First-principles data

r²SCAN run on Ca2CrNbO6 (space group P21/c), Cr 2p core level, reference: chromium, in space group 229 finished: binding energy relative to the valence band maximum = 575.15 eV, chemical shift of the core level = 0.89 eV, initial-state shift = -1.21 eV, final-state contribution to the CLS = 2.10 eV
HSE run on Li3VO4 (space group Pmn21), O 1s core level finished: binding energy relative to the valence band maximum = 526.28 eV
HSE run on Ta2Ni3S8 (space group Pbam), Ta 4f7/2 core level finished: binding energy relative to the valence band maximum = 22.94 eV
HSE run on brannerite-type V2MgO6 (space group C2/m, monoclinic), V 2p3/2 core level finished: binding energy relative to the valence band maximum = 514.17 eV
HSE run on monoclinic CuBi3O6 (space group P2/m, monoclinic), Bi 4f7/2 core level finished: binding energy relative to the valence band maximum = 155.48 eV
HSE run on Pb2ZrTiO6 (space group I4mm), Ti 2p3/2 core level finished: binding energy relative to the valence band maximum = 455.86 eV
r²SCAN run on Sr3CaO4 (space group Cmmm), O 1s core level, reference: IrO2, in space group 136 finished: binding energy relative to the valence band maximum = 527.30 eV, chemical shift of the core level = -2.70 eV, initial-state shift = -4.28 eV, final-state contribution to the CLS = 1.58 eV
r²SCAN run on C40 CrSi2 (space group P6222), Cr 2p core level, reference: chromium, in space group 229 finished: binding energy relative to the valence band maximum = 574.01 eV, chemical shift of the core level = -0.25 eV, initial-state shift = -0.44 eV, final-state contribution to the CLS = 0.19 eV